formula	symmetry	method	result
InAlPAs	P-4m2, tetragonal	SG4	volume of the conventional unit cell (8 atoms) 191.3 Å³
Zr3Hf2TiGe2P	Amm2, orthorhombic	PET-OMAD-S (machine-learned potential)	volume of the conventional unit cell (18 atoms) 327.9 Å³
BaPdIn4	Pmma	r2SCAN	volume of the conventional unit cell 319.2 Å³; number of formula units Z 2
In3GaAs4	Amm2	r2SCAN	volume of the conventional unit cell 432.4 Å³; number of formula units Z 2
Ti3Fe3Sn2	P-6m2, hexagonal	vdW-DF-C09	volume of the conventional unit cell (8 atoms) 124.2 Å³; volume per atom 15.53 Å³
Ag7Br9	Imm2, orthorhombic	HSEsol	volume of the conventional unit cell 834.6 Å³; number of atoms in the cell 32
ErZnAsSe	P4/nmm, tetragonal	r2SCAN	volume of the conventional unit cell (Z = 2) 190.5 Å³
Zr3SnN	Cmcm, orthorhombic	HISS	volume of the conventional unit cell (20 atoms) 360.8 Å³
Sr2SnTiO6	Pmm2, orthorhombic	SevenNet-l3i5+D3(BJ) (machine-learned potential)	volume of the conventional unit cell (Z = 1) 128.8 Å³; volume per atom 12.88 Å³
MgCo6Si6	P6/mmm, hexagonal	r2SCAN	volume of the conventional unit cell 151.1 Å³; number of atoms in the cell 13
Pt3NiS8	R-3m, rhombohedral	HSE06+D3	volume of the conventional unit cell (hexagonal axes) 690.4 Å³; number of formula units Z 3
Nb4SiC2Sb	P-6m2	SevenNet-l3i5 (machine-learned potential)	volume of the conventional unit cell (8 atoms) 121.6 Å³